Simulation summary

Zr₂AuGa₂ (#12)
functional: DFT-r2SCAN
energy above hull: 24 meV/atom
cohesive energy: 4.77 eV/atom
states at Fermi level: 0.35 per eV per atom
unenhanced Sommerfeld coefficient: 4.20 mJ/(mol K²)
density: 9.21 g/cm³
formation energy with spin-orbit coupling: -0.693 eV/atom

ZnGaCr₄S₈ (#216)
functional: DFT-r2SCAN
energy above hull: 17 meV/atom
cohesive energy: 4.00 eV/atom
states at Fermi level: 0.35 per eV per atom
unenhanced Sommerfeld coefficient: 11.6 mJ/(mol K²)
density: 3.96 g/cm³

Sr₄Ir₂Ga₃ (#12)
functional: DFT-r2SCAN
energy above hull: 58 meV/atom
cohesive energy: 3.81 eV/atom
states at Fermi level: 0.51 per eV per atom
unenhanced Sommerfeld coefficient: 10.80 mJ/(mol K²)
density: 6.53 g/cm³
formation energy with spin-orbit coupling: -0.473 eV/atom

VMoAu (C2/m)
functional: DFT-r2SCAN
energy above hull: 109 meV/atom
cohesive energy: 4.61 eV/atom
states at Fermi level: 0.53 per eV per atom
unenhanced Sommerfeld coefficient: 3.72 mJ/(mol K²)
density: 12.07 g/cm³
formation energy with spin-orbit coupling: -0.051 eV/atom

Eu₂Co(SO₄)₂(TeO₃)₂ (#2)
functional: r²SCAN+U
energy above hull: 0.0 meV/atom
states at Fermi level: 0.34 per eV per atom
unenhanced Sommerfeld coefficient: 16.8 mJ/(mol K²)
density: 5.12 g/cm³
formation energy with spin-orbit coupling: -1.972 eV/atom

Ti₁₃Co₂ (#2)
functional: DFT-r2SCAN
energy above hull: 97 meV/atom
cohesive energy: 4.70 eV/atom
states at Fermi level: 1.04 per eV per atom
unenhanced Sommerfeld coefficient: 36.9 mJ/(mol K²)
density: 5.05 g/cm³

Ta3Nb4Mo4 (C2/m)
functional: DFT-r2SCAN
energy above hull: 60 meV/atom
cohesive energy: 6.63 eV/atom
states at Fermi level: 0.86 per eV per atom
unenhanced Sommerfeld coefficient: 22.3 mJ/(mol K²)
density: 11.51 g/cm³
formation energy with spin-orbit coupling: -0.080 eV/atom

Sr3LaY2Te6 (C2/m)
functional: r²SCAN+rVV10
energy above hull: 44 meV/atom
cohesive energy: 4.62 eV/atom
states at Fermi level: 0.45 per eV per atom
unenhanced Sommerfeld coefficient: 12.8 mJ/(mol K²)
density: 5.61 g/cm³
formation energy with spin-orbit coupling: -1.801 eV/atom

YScRuPt (#99)
functional: DFT-r2SCAN
energy above hull: 43 meV/atom
cohesive energy: 5.95 eV/atom
states at Fermi level: 0.25 per eV per atom
unenhanced Sommerfeld coefficient: 2.36 mJ/(mol K²)
density: 9.62 g/cm³
formation energy with spin-orbit coupling: -0.902 eV/atom

Cu5O(PO4)3 (P21/m)
functional: DFT-r2SCAN
energy above hull: 43 meV/atom
cohesive energy: 4.71 eV/atom
states at Fermi level: 0.15 per eV per atom
unenhanced Sommerfeld coefficient: 7.3 mJ/(mol K²)
density: 4.22 g/cm³

HfMn₄Al (#216)
functional: DFT-r2SCAN
energy above hull: 76 meV/atom
cohesive energy: 3.95 eV/atom
states at Fermi level: 0.60 per eV per atom
unenhanced Sommerfeld coefficient: 8.46 mJ/(mol K²)
density: 8.20 g/cm³
formation energy with spin-orbit coupling: -0.140 eV/atom

IrVSe4 (Cm)
functional: r²SCAN+rVV10
energy above hull: 8 meV/atom
cohesive energy: 4.53 eV/atom
states at Fermi level: 0.06 per eV per atom
unenhanced Sommerfeld coefficient: 0.90 mJ/(mol K²)
density: 7.51 g/cm³
formation energy with spin-orbit coupling: -0.633 eV/atom

SrRhO₃ (#140)
functional: DFT-r2SCAN
energy above hull: 33 meV/atom
cohesive energy: 4.97 eV/atom
states at Fermi level: 0.33 per eV per atom
unenhanced Sommerfeld coefficient: 3.90 mJ/(mol K²)
density: 6.54 g/cm³

ZrCu₇In₅ (#44)
functional: DFT-r2SCAN
energy above hull: 22 meV/atom
cohesive energy: 3.56 eV/atom
states at Fermi level: 0.30 per eV per atom
unenhanced Sommerfeld coefficient: 9.1 mJ/(mol K²)
density: 8.78 g/cm³

Ce₅ThN₆ (#12)
functional: DFT-r2SCAN
energy above hull: 1 meV/atom
cohesive energy: 6.26 eV/atom
states at Fermi level: 0.82 per eV per atom
unenhanced Sommerfeld coefficient: 23.3 mJ/(mol K²)
density: 8.44 g/cm³
formation energy with spin-orbit coupling: -1.719 eV/atom

YbMnO₄ (#141)
functional: r²SCAN+U
energy above hull: 182 meV/atom
states at Fermi level: 0.26 per eV per atom
unenhanced Sommerfeld coefficient: 3.72 mJ/(mol K²)
density: 6.39 g/cm³
formation energy with spin-orbit coupling: -2.312 eV/atom

MnCo₅ (#12)
functional: DFT-r2SCAN
energy above hull: 2 meV/atom
cohesive energy: 4.55 eV/atom
states at Fermi level: 0.79 per eV per atom
unenhanced Sommerfeld coefficient: 11.22 mJ/(mol K²)
density: 8.51 g/cm³

Ni₆CuAl₅ (#71)
functional: DFT-r2SCAN
energy above hull: 7 meV/atom
cohesive energy: 4.72 eV/atom
states at Fermi level: 0.47 per eV per atom
unenhanced Sommerfeld coefficient: 13.2 mJ/(mol K²)
density: 6.58 g/cm³

SrMgAgGe₂ (#119)
functional: DFT-r2SCAN
energy above hull: 0.0 meV/atom
cohesive energy: 3.31 eV/atom
states at Fermi level: 0.22 per eV per atom
unenhanced Sommerfeld coefficient: 2.55 mJ/(mol K²)
density: 5.48 g/cm³

Ca5Mg4In4 (I4/m)
functional: DFT-r2SCAN
energy above hull: 34 meV/atom
cohesive energy: 2.44 eV/atom
states at Fermi level: 0.57 per eV per atom
unenhanced Sommerfeld coefficient: 17.4 mJ/(mol K²)
density: 3.37 g/cm³

CaSnSe₂F (#129)
functional: r²SCAN+rVV10
energy above hull: 37 meV/atom
cohesive energy: 4.34 eV/atom
states at Fermi level: 0.12 per eV per atom
unenhanced Sommerfeld coefficient: 1.40 mJ/(mol K²)
density: 5.02 g/cm³
formation energy with spin-orbit coupling: -1.943 eV/atom

PaPt₃ (#194)
functional: DFT-r2SCAN
energy above hull: 0.0 meV/atom
cohesive energy: 6.95 eV/atom
states at Fermi level: 0.43 per eV per atom
unenhanced Sommerfeld coefficient: 4.04 mJ/(mol K²)
density: 18.84 g/cm³
formation energy with spin-orbit coupling: -1.086 eV/atom

ZrAgIn (P63/mmc)
functional: DFT-r2SCAN
energy above hull: 50 meV/atom
cohesive energy: 3.89 eV/atom
states at Fermi level: 0.75 per eV per atom
unenhanced Sommerfeld coefficient: 5.31 mJ/(mol K²)
density: 8.50 g/cm³

SrCa₂Ga (#62)
functional: DFT-r2SCAN
energy above hull: 30 meV/atom
cohesive energy: 2.48 eV/atom
states at Fermi level: 0.47 per eV per atom
unenhanced Sommerfeld coefficient: 4.40 mJ/(mol K²)
density: 2.75 g/cm³